Crystal & Space group & System & Functional & Remark & Result & experimental value \\
\hline
monoclinic Hg$_{2}$WO$_{4}$ & C2/c, monoclinic & at 300 kelvin & r²SCAN+rVV10 & - & median speed (heat carriers along the best direction) 1.8 km/s; median lifetime (heat carriers along the best direction) 17 ps & - \\
rhombohedral BaSrPtSi & R3m, rhombohedral & - & r²SCAN+rVV10 & - & nearest neighbours (Pt–Si) 2.47 Å; nearest neighbours (Sr–Si) 3.21 Å; nearest neighbours (Ba–Pt) 3.33 Å & - \\
tetragonal NbFeGe$_{2}$ & P4/nmm, tetragonal & - & r²SCAN & - & energy of formation -0.3 eV per atom & - \\
tetragonal NdIr$_{4}$B$_{4}$ & P4$_{2}$/n, tetragonal & - & r²SCAN & - & plasma frequency 2.41 eV; rms Fermi velocity 3.35 ×10⁵ m/s; resistivity times mean free path 30.5 ×10⁻¹⁶ Ω m²; lowest plasma frequency 1.67 eV; highest plasma frequency 3.45 eV; resistivity times mean free path along best axis 16.7 ×10⁻¹⁶ Ω m² & - \\
Li2Ni3GaO8 & C2/m & - & r²SCAN+U & - & other spins edge below the valence band top 0.95 eV; other spins edge above the conduction band bottom 0.02 eV & - \\
AgAl2O2(AsO4) & C2/c & - & r²SCAN & - & electron mass (at 14° from the normal to the ab plane) 0.40 m_e; electron mass (along b) 0.46 m_e; electron mass (at 14° from a) 0.48 m_e & - \\
PdCo2Ge2 & P4/mbm & (100) surface, 13.6 Å film & PBEsol & - & density of states within about 0.2 eV of the Fermi level 0.692 states/eV per atom; spin polarisation near the Fermi level -9.37 %; largest spin moment on one atom 0.990 μB & - \\
Sc2HfCu3 & Cmmm & - & r²SCAN & - & elastic constant (C11) 172 GPa; elastic constant (C12) 66.6 GPa; elastic constant (C13) 91.2 GPa; elastic constant (C22) 172 GPa; elastic constant (C23) 83.4 GPa; elastic constant (C33) 147 GPa & - \\
tetragonal Sr$_{4}$Sb$_{2}$N & I4/mmm, tetragonal & - & r²SCAN+rVV10 & - & resistivity times mean free path along worst axis 73.7 ×10⁻¹⁶ Ω m²; spin polarisation of current -19 % & - \\
monoclinic Ag$_{7}$Te$_{3}$S & Cm, monoclinic & - & r²SCAN & - & electrons per atom (filled shells, Ag 4d) 9.9; band centre from the Fermi level (filled shells, Ag 4d) -4.05 eV; electrons per atom (filled shells, Te 5s) 1.9; band centre from the Fermi level (filled shells, Te 5s) -11.33 eV; electrons per atom (filled shells, Te 5p) 4.7; band centre from the Fermi level (filled shells, Te 5p) -2.70 eV & - \\
Ni7Ga & P-6m2 & - & r²SCAN & - & interband ε2 (0.5 eV) 138; interband ε2 (0.75 eV) 62; interband ε2 (1 eV) 43; interband ε2 (1.25 eV) 34; interband ε2 (1.5 eV) 27; interband ε2 (2 eV) 22 & - \\
anatase-type ZrO$_{2}$ & - & - & GW (G0W0 from PBE) & - & theoretical band gap 5.6 eV & ZrO2 (phase not stated): band gap 5.8 eV \\
orthorhombic GaPO$_{4}$ & C222$_{1}$, orthorhombic & hole carriers & r²SCAN + spin-orbit coupling & The holes are so heavy that they may hop rather than move in bands, which the calculation assumes & Seebeck coefficient at 300 K (doping 1e+18 per cm³) 772 μV/K; Seebeck coefficient at 300 K (doping 1e+19 per cm³) 574 μV/K; Seebeck coefficient at 300 K (doping 1e+20 per cm³) 378 μV/K; Seebeck coefficient at 300 K (doping 1e+21 per cm³) 193 μV/K & - \\
monoclinic CaCr$_{2}$O$_{7}$ & P2$_{1}$, monoclinic & - & r²SCAN & - & spontaneous polarisation 2.5 μC/cm²; switching barrier upper bound 26.4 meV/atom; polar well depth upper bound -1.8 meV/atom; ideal switching field upper bound 565 MV/cm; non-polar reference's energy above the crystal -1.8 meV/atom & - \\
CuPdNi2Ge2 & P4mm & - & HSE06 & - & volume 13 Å³ per atom & - \\
orthorhombic CaGa$_{2}$N$_{2}$ & Pnnm, orthorhombic & - & HSE06 with spin-orbit coupling where it matters, at 300 K & - & density-of-states mass of the holes in HSE06 0.80 mₑ & - \\
monoclinic InBiS$_{2}$ & P2$_{1}$/m, monoclinic & - & rev-vdW-DF2 & - & density of states within about 0.2 eV of the Fermi level 0.155 states/eV per atom & - \\
cubic CuCo$_{4}$GaS$_{8}$ & F$\bar{4}$3m, cubic & at 600 kelvin & r²SCAN & - & frequency below which heat is carried (50%) 67 cm-1; frequency below which heat is carried (90%) 163 cm-1 & - \\
tetragonal GaCrTaO$_{6}$ & P4$_{2}$nm, tetragonal & - & HSE06 & - & theoretical least direct gap 1.82 eV; theoretical band gap with spin-orbit coupling 1.82 eV & - \\
monoclinic K$_{3}$Ca(AsO$_{4}$)$_{2}$ & C2/m, monoclinic & - & r²SCAN & - & energy above hull 40 meV/atom; cohesive energy 4.32 eV/atom; density 3.25 g/cm³ & - \\
orthorhombic CaAlB$_{14}$ & Imma, orthorhombic & - & r²SCAN & - & resistivity times mean free path along worst axis 58.6 ×10⁻¹⁶ Ω m² & - \\
cubic Mn$_{9}$Co$_{7}$ & Pm$\bar{3}$m, cubic & - & PBEsol & - & plasma energy (carriers by spin, majority) 2.7 eV; states at Fermi level (carriers by spin, majority) 0.67 per eV per atom; electron phonon coupling lambda (carriers by spin, majority) 0.28; transport electron phonon coupling (carriers by spin, majority) 0.31; plasma energy (carriers by spin, minority) 2.1 eV; states at Fermi level (carriers by spin, minority) 0.093 per eV per atom & - \\
NbWMo & C2/m & - & r²SCAN & - & states at Fermi level with spin-orbit coupling 0.46 per eV per atom & - \\
orthorhombic CrPO$_{4}$ & Cmcm, orthorhombic & at 15 gigapascals & r²SCAN & - & net moment 0.5 μB per atom & - \\